Task: estimate the r2SCAN result for Hf3Mo3Ir2 [R32].
Answer: unit-cell volume (hexagonal axes) 409.4 Å³ and number of formula units Z 3

Q: What does HSE06 give for Lu$_{4}$S$_{4}$TeSe [#12]?
A: The unit-cell volume (20 atoms) is 546.1 Å³ and the volume per atom is 27.30 Å³.

Task: estimate the r2SCAN result for Mg$_{2}$Pt$_{9}$Au [#123].
Answer: unit-cell volume 184.4 Å³ and number of atoms in the cell 12

Q: What does HSE06 give for SrGaO(BO3) [Pnma]?
A: The unit-cell volume (Z = 4) is 325.1 Å³.

Task: estimate the LDA result for Ti$_{2}$SiGe [#12].
Answer: unit-cell volume 115.9 Å³ and number of atoms in the cell 8

Q: What does r2SCAN give for RaCoO$_{6}$At [#149]?
A: The unit-cell volume (9 atoms) is 141.2 Å³ and the volume per atom is 15.69 Å³.

Q: What does r2SCAN+rVV10 give for calcite-type TiBO$_{3}$ [#167]?
A: The unit-cell volume (hexagonal axes) is 279.9 Å³ and the number of formula units Z is 6.

Q: What does HSE06 give for PdTiO$_{3}$ [#65]?
A: The unit-cell volume (Z = 4) is 224.0 Å³ and the volume per atom is 11.20 Å³.

Task: estimate the HSE06 result for Ti$_{2}$Zr$_{2}$BiSb [#63].
Answer: unit-cell volume (Z = 4) 511.6 Å³

Q: What does r2SCAN give for SrRh2Sn2 [I4/mmm]?
A: The unit-cell volume is 226.9 Å³ and the number of atoms in the cell is 10.

Task: estimate the PBEsol result for Te [Pm-3m].
Answer: unit-cell volume (1 atom) 31.33 Å³

Task: estimate the r2SCAN result for Na$_{2}$CuF$_{4}$ [#14].
Answer: unit-cell volume (14 atoms) 168.1 Å³ and volume per atom 12.01 Å³